Calculations on La6ZnCd3 [Amm2] with r²SCAN yield a conventional cell volume of 616.2 Å³, a number of formula units Z of 2 and a volume per atom of 30.81 Å³.